| crystal | space group | method | result |
|---|---|---|---|
| Na$_2$PbHgCl$_6$ (sodium lead mercury chloride) | R3, no. 146 | PBEsol | unit-cell volume (hexagonal axes, Z = 3) 798.1 Å³ |
| Ga$_2$NAs | R3m, no. 160 | MACE-MPA-0 (machine-learned potential) | unit-cell volume (hexagonal axes) 208.1 Å³; number of formula units Z 3 |
| Ca$_6$SbP$_5$ | P31m, no. 157 | PBEsol | unit-cell volume (Z = 1) 296.9 Å³; volume per atom 24.74 Å³ |
| FeNi3 | C2/m | r2SCAN | unit-cell volume (24 atoms) 260.6 Å³ |
| Al$_4$B$_2$As$_3$Sb$_3$ | P3m1, no. 156 | r2SCAN | unit-cell volume 277.0 Å³; number of atoms in the cell 12 |
| Au2In2PbSb | R3m | r2SCAN-L | unit-cell volume (hexagonal axes, Z = 3) 475.5 Å³ |
| NiPd$_3$Ge$_4$ (nickel palladium germanide) | Pm, no. 6 | SevenNet-l3i5 (machine-learned potential) | unit-cell volume (8 atoms) 127.3 Å³ |
| Ta-Mo-Pd compound Ta$_4$MoPd | P4/mmm, no. 123 | MACE-MPA-0 (machine-learned potential) | unit-cell volume (6 atoms) 103.9 Å³ |
| RbTlS (rubidium thallium sulfide) | P3m1, no. 156 | vdW-DF-cx | unit-cell volume 100.4 Å³; number of formula units Z 1 |
| chromium germanium carbide MAX phase | P6$_3$/mmc, no. 194 | PBEsol | unit-cell volume (Z = 2) 86.80 Å³; volume per atom 10.85 Å³ |
| Cu-Ag-Sn compound Cu$_3$Ag$_2$Sn | Amm2, no. 38 | PBEsol | unit-cell volume (Z = 2) 178.7 Å³; volume per atom 14.89 Å³ |
| Rh4NiAgAl6 | C2/m | MACE-MPA-0 (machine-learned potential) | unit-cell volume (24 atoms) 329.5 Å³; volume per atom 13.73 Å³ |
| SnCdSe$_2$ (tin cadmium selenide) | R-3m, no. 166 | PBEsol | unit-cell volume (hexagonal axes, 12 atoms) 293.0 Å³; volume per atom 24.41 Å³ |
| Nb$_2$Ni$_6$B$_7$ (niobium nickel boride) | P-3, no. 147 | PBE | unit-cell volume (Z = 1) 139.7 Å³; volume per atom 9.310 Å³ |
| BaMnSnSb (barium manganese tin antimonide) | Cmcm, no. 63 | r2SCAN | unit-cell volume 483.0 Å³; number of atoms in the cell 16 |
| Cu4PbP10 | R3m | PBEsol | unit-cell volume (hexagonal axes, Z = 3) 818.2 Å³; volume per atom 18.18 Å³ |
| selenium (Se) | C2/m, no. 12 | r2SCAN | unit-cell volume (6 atoms) 137.6 Å³ |
| Cu3Au-type TiPt$_3$ | - | r2SCAN | unit-cell volume (Z = 1) 60.28 Å³ |
| CsSc$_{16}$N$_{16}$ (cesium scandium nitride) | P-42m, no. 111 | r2SCAN | unit-cell volume (Z = 1) 443.8 Å³; volume per atom 13.45 Å³ |
| wurtzite beryllium sulfide | - | AM05 | unit-cell volume (Z = 2) 56.90 Å³ |
| NdCdAsO | R-3m, no. 166 | r2SCAN | unit-cell volume (hexagonal axes) 495.8 Å³; number of atoms in the cell 24 |
| BaRh2Ge2 | I4/mmm | PBE | unit-cell volume 215.9 Å³; number of formula units Z 2 |
| NbIrSi (niobium iridium silicide) | F-43m, no. 216 | PET-OMAD-S (machine-learned potential) | unit-cell volume 205.0 Å³; number of formula units Z 4; volume per atom 17.08 Å³ |
| PbFeO(BO$_3$) | Pnma, no. 62 | r2SCAN+D3 | unit-cell volume (28 atoms) 347.5 Å³; volume per atom 12.41 Å³ |
| Au-Sn compound Au$_2$Sn | Cmcm, no. 63 | r2SCAN | unit-cell volume 252.5 Å³; number of atoms in the cell 12 |
| Be$_2$PAt | I-42d, no. 122 | r2SCAN | unit-cell volume 335.2 Å³; number of formula units Z 4 |
| Hf$_2$SnSiO$_8$ | I-4m2, no. 119 | PBEsol | unit-cell volume 283.9 Å³; number of formula units Z 2 |
| Zn5Se2Te3 | R3m | PBE | unit-cell volume (hexagonal axes) 814.1 Å³; number of formula units Z 3 |
| Pt$_2$GeSi | Pmn2$_1$, no. 31 | PBE | unit-cell volume 128.9 Å³; number of atoms in the cell 8; volume per atom 16.12 Å³ |
| La$_6$BiAs$_2$S$_3$ | C2/m, no. 12 | r2SCAN+rVV10 | unit-cell volume 682.1 Å³; number of formula units Z 2 |
| CaFeMnGe$_2$ (calcium iron manganese germanide) | I-4m2, no. 119 | PET-OMat-S (machine-learned potential) | unit-cell volume 171.3 Å³; number of formula units Z 2 |
| Mg-Ga compound Mg$_5$Ga$_6$ | P6$_3$/mcm, no. 193 | r2SCAN | unit-cell volume (22 atoms) 425.0 Å³ |